With r2SCAN meta-GGA, we obtain for stannite Cu2HgSnSe4 (space group I-42m) a one-dimensional r.m.s. amplitude of vibration of copper atoms at 298 K of 0.143 Å, a one-dimensional r.m.s. amplitude of vibration of mercury atoms at 298 K of 0.155 Å, a one-dimensional r.m.s. amplitude of vibration of tin atoms at 298 K of 0.105 Å and a one-dimensional r.m.s. amplitude of vibration of selenium atoms at 298 K of 0.112 Å.
With HSE06 hybrid DFT, we obtain for orthorhombic Mo-Al compound MoAl<sub>2</sub> (space group Cmmm, orthorhombic) (same cell size and shape as TaAl<sub>2</sub>) a DOS near E<sub>F</sub> (about ±0.2 eV) of 0.573 states/eV per atom.
With r2SCAN meta-GGA, we obtain for trigonal rubidium mercury aluminum fluoride (RbHgAlF<sub>6</sub>) (space group P312, trigonal) an E_above_hull of 38 meV atom⁻¹, an E<sub>coh</sub> per atom of 4.05 eV atom⁻¹, a ρ of 4.49 g cm⁻³ and an E<sub>form</sub> (SOC) of -2.929 eV atom⁻¹.
Calculations on silicon(111) with a Ta<sub>5</sub>As<sub>4</sub> overlayer with r2SCAN meta-GGA yield an interface energy E<sub>int</sub> of 1.31 J/m².
Calculations on cubic potassium beryllium zirconium chloride (K<sub>8</sub>BeZr<sub>6</sub>Cl<sub>20</sub>) (space group Fm-3m, cubic) with r2SCAN+rVV10 yield an E_above_hull of 0.0 meV atom⁻¹, an E<sub>coh</sub> per atom of 4.24 eV atom⁻¹ and a ρ of 2.87 g cm⁻³.
With r2SCAN+rVV10, we obtain for monoclinic sodium protactinium hafnium telluride (Na<sub>2</sub>PaHfTe<sub>4</sub>) (space group P2/m, monoclinic) a net magnetic moment μ of 0.32 μB/atom.
With r2SCAN meta-GGA, we obtain for tetragonal copper indium vanadium sulfide (CuInV<sub>4</sub>S<sub>8</sub>) (space group I-4m2, tetragonal) a paramagnetic Curie temperature θ<sub>p</sub> of 557 K.
With r2SCAN meta-GGA, we obtain for cubic ordered Cd<sub>0.75</sub>Zn<sub>0.25</sub>Te (space group P-43m, cubic) a CBM shift per unit temperature at 300 K excluding lattice expansion of -0.13 meV/K, a zero-point renormalization of the conduction band minimum at fixed lattice parameters of -14 meV and a conduction band edge shift at 300 K (fixed lattice) of -46 meV.
Calculations on P4/nmm LaSF(001) on P63/mmc BN(0001) with r2SCAN+rVV10 with HSE06 band edges yield an E<sub>v</sub>(LaSF) - E<sub>v</sub>(BN) of -0.06 eV and an E<sub>c</sub>(LaSF) - E<sub>c</sub>(BN) of -3.23 eV.
With r2SCAN meta-GGA, we obtain for tetragonal Sc-Ti-Ni compound ScTi<sub>2</sub>Ni<sub>9</sub> (space group P4/mmm, tetragonal) an ε<sub>1</sub> at 633 nm of 1.2 and an ε″(633 nm) of 51.
Calculations on rhombohedral barium platinum fluoride (BaPtF<sub>6</sub>) (space group R-3, rhombohedral) with an optimally tuned hybrid (PBE-based) yield a SR exact-exchange weight from optimal tuning of 40.4 % and a quadratic spread of the Wannier function used to tune the functional of 2.52 Å².
With DFT (PBEsol), we obtain for rhombohedral Zn-Ga compound Zn<sub>3</sub>Ga<sub>5</sub> (space group R-3m, rhombohedral) a cell volume per atom of 16.5 Å³/atom.
With a fit to the RPA's screening (on r2SCAN's bands), we obtain for Cs4Te2Se3S (space group Pm) a screening parameter of 1.14 Å⁻¹.
Calculations on tetragonal Y-Zn-Al compound Y<sub>3</sub>ZnAl<sub>2</sub> (space group P4/mmm, tetragonal) with r2SCAN meta-GGA yield a cell volume per atom of 23.2 Å³/atom.
With r2SCAN+rVV10, we obtain for In<sub>2</sub>O<sub>3</sub>-SiO<sub>2</sub>-MgO glass (28.8 mol% SiO<sub>2</sub> and 27.3 mol% MgO, balance In<sub>2</sub>O<sub>3</sub>) (remark: a learned potential made the glass) a harmonic heat capacity at 100 K of 0.186 J/g·K, a harmonic heat capacity at 150 K of 0.277 J/g·K, a harmonic heat capacity at 200 K of 0.349 J/g·K, a harmonic heat capacity at 250 K of 0.402 J/g·K, a harmonic heat capacity at 300 K of 0.442 J/g·K and a harmonic heat capacity at 400 K of 0.496 J/g·K.
With DFT (PBEsol), we obtain for TiNbGeC (space group P63mc) an electrical resistivity at 300 K of 21.9 uOhm cm.
With r2SCAN shifted to the HSE06 gap + SOC, we obtain for triclinic BiK<sub>2</sub>HCl<sub>6</sub> (space group P1, triclinic) a long-wavelength limit of the optical refractive index n<sub>∞</sub> of 1.81, an electronic dielectric constant of 3.27, a refractive index n (λ = 589 nm) of 1.87, a birefringence in the long-wavelength limit of 0.074, a birefringence Δn at 589 nm of 0.087 and an Abbe coefficient of 18.
With r2SCAN meta-GGA, we obtain for tetragonal La-Au-In compound La<sub>2</sub>AuIn<sub>7</sub> (space group P4mm, tetragonal) a cell volume per atom of 26.7 Å³/atom.
With r2SCAN meta-GGA, we obtain for orthorhombic Ti-Co-Ga compound Ti<sub>2</sub>Co<sub>2</sub>Ga (space group Immm, orthorhombic) an ε<sub>1</sub> at 633 nm of 8.6 and an ε″(633 nm) of 31.
Calculations on monoclinic AmKSiSe<sub>4</sub> (space group P2<sub>1</sub>, monoclinic) with r2SCAN+rVV10 yield an electron effective mass for density of states calculations of 4.8 m_e, a conduction band effective density of states N<sub>c</sub> at 300 K of 2.6e+20 cm⁻³, a ΔE to next CB (same spin) of 0.00 eV, an E<sub>CBM</sub>(opposite spin) − E<sub>CBM</sub> of 2.46 eV, an effective mass (holes) of 2.5 m_e and a valence band DOS mass of 4.4 m_e.
Calculations on a neutral Bi vacancy in Bi5Ru2O12 (space group C2/m) (site 4i at 0.31 0 0.15, Bi-rich) with r2SCAN meta-GGA yield a formation energy before relaxation of 6.51 eV and a ΔM<sub>tot</sub> of 0.8 μ_B.
Calculations on cubic sodium barium phosphide (NaBaP) (space group F-43m, cubic) with PET-OMAD-S (machine-learned potential) yield a Hill shear modulus of 5.09 GPa, a Hill-averaged Young's modulus of 14.38 GPa, a single-crystal elastic constant C11 of 45.18 GPa, a single-crystal elastic constant C12 of 18.48 GPa, a single-crystal elastic constant C44 of 2.31 GPa and a Voigt-Reuss-Hill Poisson ratio ν<sub>VRH</sub> of 0.412.
Calculations on rhombohedral Ti-Ta-Re compound TiTa<sub>3</sub>Re<sub>4</sub> (space group R-3m, rhombohedral) with r2SCAN meta-GGA yield a cell volume per atom of 15.9 Å³/atom.
Calculations on a C–In defect pair (C<sub>Ga</sub>–In<sub>Ga</sub>) in gallium nitride (GaN) with HSE06 hybrid DFT yield an E<sub>bind</sub> (positive = bound) for p-type limit, E<sub>F</sub> = E<sub>v</sub> of 0.47 eV, an E<sub>bind</sub> (positive = bound) for E<sub>F</sub> = E<sub>v</sub> + E<sub>g</sub>/2 of 0.20 eV, an E<sub>bind</sub> (positive = bound) for n-type limit, E<sub>F</sub> = E<sub>c</sub> of 0.40 eV and an E<sub>bind</sub> (positive = bound) for neutral defects of 0.40 eV.